Computed values

CaAcRhZn (space group Amm2, orthorhombic) by DFT-r2SCAN → interband contribution to ε_2 at 0.5 eV 70, interband contribution to ε_2 at 0.75 eV 46, interband contribution to ε_2 at 1 eV 28, interband contribution to ε_2 at 1.25 eV 28, interband contribution to ε_2 at 1.5 eV 24, interband contribution to ε_2 at 2 eV 17
FeAsP (space group Pmn2_1, orthorhombic) by DFT-r2SCAN → elastic constant C11 292 GPa, elastic constant C12 110 GPa, elastic constant C13 31.2 GPa, elastic constant C22 381 GPa, elastic constant C23 75.2 GPa, elastic constant C33 423 GPa
AuBiS (space group P1), on the lattice of CuBiS by r²SCAN+D3(BJ)-ATM → density of states N(E) averaged over approximately E_F ± 0.2 eV 0.048 states/eV per atom
Ni2Pd3Cu (space group P4/mmm, tetragonal) by DFT-r2SCAN → average interband ε₂ between 800 and 2500 nm 40
Cu2HgSiSe3S (space group Cm, monoclinic), phosphorus replacing silicon, defect formation energy minimized over growth conditions by r²SCAN with HSE06 band edges → ΔE_f(q = +1) with the Fermi energy at the VBM 0.67 eV, ΔE_f(q = 0) with the Fermi energy at the VBM 1.74 eV
Y3Ni2Pd (space group P4/mmm) by DFT-r2SCAN → σ_abs/V for a small spherical nanoparticle in water at λ = 400–700 nm 26 μm²/μm³, σ_abs/V for a small spherical nanoparticle in water at λ = 700–1350 nm 8.0 μm²/μm³
RbNaPtH6 (space group P312, trigonal) by DFT-r2SCAN → computed E_g 4.4 eV
Ti12InGa3 (space group Pmmm, orthorhombic) by DFT-r2SCAN → elastic constant C44 61.4 GPa, elastic constant C55 60.1 GPa, elastic constant C66 61.1 GPa
Ge(110) covered by Pd2Si by r²SCAN with HSE06 band edges → electron barrier height 0.629 eV, hole barrier height 0.0233 eV
Ti2RhIrAs2 (space group Pm, monoclinic), iridium vacancy, site multiplicity 1, Wyckoff letter b, coordinates 0.69, 0.5, 0.56 by DFT-HSE06 (remark: further charges may be stable) → (0/+1) charge transition level above the VBM 0.98 eV, (0/+1) charge transition level below the CBM 0.74 eV, (−1/0) charge transition level above the VBM 1.01 eV, (−1/0) charge transition level below the CBM 0.72 eV
Cs2CoPd3F12 (space group P-1, triclinic) by r²SCAN+U → magnitude of C_Q(Co) 86.4 MHz, frequency of the uppermost Co NQR line 17.5 MHz
Al3AsS3 (space group Cm) by DFT-PBEsol → lowest zone-center optical phonon frequency (negative if imaginary) 68.50 cm⁻¹, photon energy at which the absorption coefficient reaches 10 μm⁻¹ 3.367 eV, reflectance (589 nm) 22.57 %, RI at 589 nm 2.810, extinction coefficient at 589 nm 0.029, RI at 193 nm 2.040
Sr3Al2NbO9 (space group P-3m1, trigonal) by DFT-r2SCAN → elastic constant C11 326 GPa, elastic constant C12 110 GPa, elastic constant C13 97.9 GPa, elastic constant C33 339 GPa, elastic constant C44 102 GPa, elastic constant C14 13.3 GPa
Mg2Pt3O8 (space group R-3m, rhombohedral) by DFT-r2SCAN → electron effective mass 0.94 m_e
SrLaCuO4 (space group I4mm, tetragonal) by DFT-HSE06 → computed E_g 2.0 eV
Cs2HgO2(001) (I4/mmm) covered by Pd(100) (Fm-3m) by r²SCAN+rVV10 with HSE06 band edges (remark: this method failed a lab check: a barrier's change between two metals on one substrate) → electron barrier height 2.64 eV, hole barrier height 0.764 eV